First-principles data

HSE gives N incorporated on the O sublattice next to Sc incorporated on the Hf sublattice in m-hafnium dioxide (remark: N_O–Sc_Hf(+4) has rearranged away from the named sites) a magnetic moment (q = +4) of 0 μB.
HSE gives Sn incorporated on the Ga sublattice next to Zn incorporated on the Ga sublattice in zinc-blende gallium(III) arsenide (No. 216) a magnetic moment (q = 0) of 0 μB.
HSE predicts that Si incorporated on the Al sublattice next to Zn incorporated on the Al sublattice in sapphire (aluminium oxide) (remark: some electrons of Si_Al–Zn_Al(-4) may be the host's own; Si_Al–Zn_Al(-4) may not be converged) has a magnetic moment (q = -4) of 0 μB.